Calculated properties

- Ag3AuSeS (I213): r²SCAN Vzz at the Se nucleus 5.46 ×10²¹ V/m², Se-site field-gradient asymmetry parameter 0.00, Vzz at the S nucleus 2.77 ×10²¹ V/m², S-site field-gradient asymmetry parameter 0.00, magnitude of e²qQ/h at the S site 4.65 MHz, highest NQR transition frequency for S 2.33 MHz
- Na2B2Se7 (C2/c): r²SCAN Vzz at the Na nucleus -0.32 ×10²¹ V/m², Na-site field-gradient asymmetry parameter 0.27, magnitude of e²qQ/h at the Na site 0.796 MHz, highest NQR transition frequency for Na 0.403 MHz, Vzz at the B nucleus 0.168 ×10²¹ V/m², B-site field-gradient asymmetry parameter 0.37
- CaPtIrO6 (P-31c): r²SCAN Vzz at the Ca nucleus -0.84 ×10²¹ V/m², Ca-site field-gradient asymmetry parameter 0.00, magnitude of e²qQ/h at the Ca site 0.829 MHz, highest NQR transition frequency for Ca 0.178 MHz, Vzz at the O nucleus -8.36 ×10²¹ V/m², O-site field-gradient asymmetry parameter 0.86
- TlCd2Ca3 (Cmmm): r²SCAN Vzz at the Cd nucleus -1.89 ×10²¹ V/m², Cd-site field-gradient asymmetry parameter 0.15, Vzz at the Tl nucleus 6.37 ×10²¹ V/m², Tl-site field-gradient asymmetry parameter 0.02
- USr2Se4 (Pbam): r2SCAN+rVV10 Vzz at the Sr nucleus 3.09 ×10²¹ V/m², Sr-site field-gradient asymmetry parameter 0.93, magnitude of e²qQ/h at the Sr site 22.8 MHz, highest NQR transition frequency for Sr 3.52 MHz
- C8H5NO8U (C2/c): r2SCAN+rVV10 Vzz at the N nucleus 1.60 ×10²¹ V/m², N-site field-gradient asymmetry parameter 0.46, magnitude of e²qQ/h at the N site 0.793 MHz, highest NQR transition frequency for N 0.687 MHz, Vzz at the U nucleus 92.5 ×10²¹ V/m², U-site field-gradient asymmetry parameter 0.08
- SnIn2Au4 (R-3m): r²SCAN Vzz at the In nucleus -5.54 ×10²¹ V/m², In-site field-gradient asymmetry parameter 0.00, magnitude of e²qQ/h at the In site 103 MHz, highest NQR transition frequency for In 17.2 MHz, Vzz at the Sn nucleus -6.86 ×10²¹ V/m², Sn-site field-gradient asymmetry parameter 0.00
- VOBrCl (C2): r2SCAN+U+rVV10 Vzz at the V nucleus -3.99 ×10²¹ V/m², V-site field-gradient asymmetry parameter 0.03, magnitude of e²qQ/h at the V site 5.02 MHz, highest NQR transition frequency for V 1.08 MHz, Vzz at the O nucleus -1.29 ×10²¹ V/m², O-site field-gradient asymmetry parameter 0.16
- UCoTlSe3 (Cmcm): r2SCAN+rVV10 Vzz at the Tl nucleus 2.59 ×10²¹ V/m², Tl-site field-gradient asymmetry parameter 0.23, Vzz at the Co nucleus 2.96 ×10²¹ V/m², Co-site field-gradient asymmetry parameter 0.18, magnitude of e²qQ/h at the Co site 30.1 MHz, highest NQR transition frequency for Co 6.42 MHz
- InZn7Cu5 (Imm2): r²SCAN Vzz at the In nucleus -1.26 ×10²¹ V/m², In-site field-gradient asymmetry parameter 0.36, magnitude of e²qQ/h at the In site 23.4 MHz, highest NQR transition frequency for In 3.87 MHz
- trirutile Fe2LiF6 (P4_2nm): r2SCAN+U Vzz at the Li nucleus -0.067 ×10²¹ V/m², Li-site field-gradient asymmetry parameter 0.28, magnitude of e²qQ/h at the Li site 0.064 MHz, highest NQR transition frequency for Li 0.033 MHz
- Mn3Mg2O8 (R-3m): r2SCAN+U Vzz at the Mg nucleus -0.83 ×10²¹ V/m², Mg-site field-gradient asymmetry parameter 0.00, magnitude of e²qQ/h at the Mg site 4.02 MHz, highest NQR transition frequency for Mg 1.20 MHz, Vzz at the Mn nucleus 2.57 ×10²¹ V/m², Mn-site field-gradient asymmetry parameter 0.59
- Ba7Pd(BO3)6 (R-3): r²SCAN Vzz at the B nucleus 2.55 ×10²¹ V/m², B-site field-gradient asymmetry parameter 0.36, magnitude of e²qQ/h at the B site 2.50 MHz, highest NQR transition frequency for B 1.28 MHz
- PdNiV2 (P4/mmm): r²SCAN Vzz at the V nucleus 2.25 ×10²¹ V/m², V-site field-gradient asymmetry parameter 0.00, magnitude of e²qQ/h at the V site 2.83 MHz, highest NQR transition frequency for V 0.605 MHz, Vzz at the Ni nucleus -0.86 ×10²¹ V/m², Ni-site field-gradient asymmetry parameter 0.00
- InV8Nb3 (P3m1): r²SCAN Vzz at the In nucleus 1.24 ×10²¹ V/m², In-site field-gradient asymmetry parameter 0.00, magnitude of e²qQ/h at the In site 23.2 MHz, highest NQR transition frequency for In 3.87 MHz
- NbS2Br2 (P-1): r2SCAN+rVV10 Vzz at the Nb nucleus 6.77 ×10²¹ V/m², Nb-site field-gradient asymmetry parameter 0.19, magnitude of e²qQ/h at the Nb site 52.4 MHz, highest NQR transition frequency for Nb 8.70 MHz